| Compound | Space group | Case | Method | Remark | Result |
|---|---|---|---|---|---|
| LuNbO4 | P2/c, #13 | O interstitial (O_i) | HSE | further charges may be stable | (2+/0) defect level above the top of the valence band 0.78 eV; (2+/0) defect level below the bottom of the conduction band 4.19 eV; (0/2−) defect level above the top of the valence band 2.66 eV; (0/2−) defect level below the bottom of the conduction band 2.31 eV |
| β-MgMoO4 | C2/m | F on O's site, site 8j at 0.14 0.36 0.61 | HSE | - | (+/0) defect level above the top of the valence band 3.42 eV; (+/0) defect level below the bottom of the conduction band 1.78 eV |
| CaF2 | Fm-3m, #225 | Y on the Ca site paired with La on the Ca site (Y_Ca–La_Ca) | r²SCAN | the host may rearrange around La_Ca–Y_Ca(0) | (+/0) defect level above the top of the valence band 6.87 eV |
| NaY(PO4)F | C2/m, #12 | Na-site vacancy (V_Na) | r2SCAN with HSE06 band edges | further charges may be stable | (0/−) defect level above the top of the valence band 1.62 eV; (0/−) defect level below the bottom of the conduction band 5.90 eV |